First-principles data

* YSc5Pt6 (Cmmm): r2SCAN meta-GGA ΔE_hull 42 meV/atom, cohesive energy of the solid 6.15 eV per atom, DOS at the Fermi level 0.54 per eV per atom, band-structure Sommerfeld coefficient γ_band 15.4 mJ/(mol K²), D_calc 11.22 g/cm^3, formation energy with SOC -1.257 eV per atom
* La6Ru2RhAu (R3): r2SCAN meta-GGA ΔE_hull 81 meV/atom, cohesive energy of the solid 4.96 eV per atom, DOS at the Fermi level 0.55 per eV per atom, band-structure Sommerfeld coefficient γ_band 12.9 mJ/(mol K²), D_calc 7.34 g/cm^3, formation energy with SOC -0.458 eV per atom
* Eu4N2HBr (R-3m): r2SCAN meta-GGA ΔE_hull 5 meV/atom, cohesive energy of the solid 4.02 eV per atom, DOS at the Fermi level 0.71 per eV per atom, band-structure Sommerfeld coefficient γ_band 13.44 mJ/(mol K²), D_calc 7.51 g/cm^3
* MgPd6Cu5 (Cmmm): r2SCAN meta-GGA ΔE_hull 0.0 meV/atom, cohesive energy of the solid 4.07 eV per atom, DOS at the Fermi level 0.24 per eV per atom, band-structure Sommerfeld coefficient γ_band 6.7 mJ/(mol K²), D_calc 10.03 g/cm^3
* Fe2NiSi (P4/mmm): r2SCAN meta-GGA ΔE_hull 51 meV/atom, cohesive energy of the solid 4.93 eV per atom, DOS at the Fermi level 0.49 per eV per atom, band-structure Sommerfeld coefficient γ_band 4.64 mJ/(mol K²), D_calc 7.36 g/cm^3
* Pd4Cu5Au2 (C2/m): r2SCAN meta-GGA ΔE_hull 37 meV/atom, cohesive energy of the solid 3.99 eV per atom, DOS at the Fermi level 0.34 per eV per atom, band-structure Sommerfeld coefficient γ_band 8.8 mJ/(mol K²), D_calc 12.33 g/cm^3, formation energy with SOC -0.107 eV per atom
* Au2InTe3 (Cc): r2SCAN+rVV10 ΔE_hull 71 meV/atom, cohesive energy of the solid 3.11 eV per atom, DOS at the Fermi level 0.38 per eV per atom, band-structure Sommerfeld coefficient γ_band 5.34 mJ/(mol K²), D_calc 7.83 g/cm^3, formation energy with SOC -0.138 eV per atom
* LaZr3 (P4/mmm): r2SCAN meta-GGA ΔE_hull 132 meV/atom, cohesive energy of the solid 5.12 eV per atom, DOS at the Fermi level 1.29 per eV per atom, band-structure Sommerfeld coefficient γ_band 12.16 mJ/(mol K²), D_calc 6.54 g/cm^3